Calculated properties

gallium(III) phosphide, Sn atom occupying a Ga lattice site (Sn_{Ga}), at the defect's most favorable μ limit | r²SCAN with HSE06 band edges (remark: further charges may be stable) | formation energy with the Fermi level at midgap: 0.48 eV
monoclinic lithium hafnate [#15], Nd atom occupying a Li lattice site (Nd_{Li}), 4e site at (0, 0.24, 0.25), most favorable growth conditions for the defect | r²SCAN with HSE06 band edges | formation energy with the Fermi level at midgap: -0.78 eV
rhombohedral Bi3InS6 [#160], Bi vacancy (V_{Bi}), 3a site, fractional coordinates 0, 0, 0, growth limit where the defect forms most readily | r²SCAN+rVV10 with HSE06 band edges | formation energy with the Fermi level at midgap: 1.03 eV
RbH2PO3 [P21/c], F on O's site, site 4e at 0.45 0.51 0.85, in equilibrium with the phases into which the crystal would decompose | r²SCAN with HSE06 band edges (remark: further charges may be stable) | formation energy with the Fermi level at midgap: 1.20 eV
RbLaW2O8 [C2/m], La on Rb's site, in the growth that favours it most | r²SCAN with HSE06 band edges (remark: further charges may be stable) | formation energy with the Fermi level at midgap: -1.13 eV
hexagonal La3CuSiS7 [#173], La vacancy (V_{La}), at the defect's most favorable μ limit | r²SCAN with HSE06 band edges (remark: further charges may be stable) | formation energy with the Fermi level at midgap: 1.50 eV
rhombohedral Sn3TeSe8 [#166], Tb atom occupying a Te lattice site (Tb_{Te}), at the defect's most favorable μ limit | r²SCAN+rVV10 with HSE06 band edges (remark: further charges may be stable) | formation energy with the Fermi level at midgap: 1.21 eV
monoclinic niobium trisulfide [#14], Br atom occupying a S lattice site (Br_{S}), 4e site at (0.13, 0.07, 0.92), most favorable growth conditions for the defect | r²SCAN+rVV10 with HSE06 band edges | formation energy with the Fermi level at midgap: 1.62 eV
Mg2Si [Fm-3m], P on Si's site, in the growth that favours it most | r²SCAN with HSE06 band edges (remark: further charges may be stable) | formation energy with the Fermi level at midgap: 0.01 eV
rhombohedral SrAl2Sb2O7 [#155], Al-on-Sb antisite defect (Al_{Sb}), at the defect's most favorable μ limit | r²SCAN with HSE06 band edges (remark: further charges may be stable) | formation energy with the Fermi level at midgap: 1.55 eV
kyanite (Al2SiO5) [#2], Si interstitial (Si_{i}), at the defect's most favorable μ limit | r²SCAN with HSE06 band edges | formation energy with the Fermi level at midgap: 6.25 eV
orthorhombic BaB2Se6 [#64], P atom occupying a Se lattice site (P_{Se}), 16g (0.21, 0.19, 0.59), in the defect's most favourable growth limit | r²SCAN with HSE06 band edges | formation energy with the Fermi level at midgap: 1.65 eV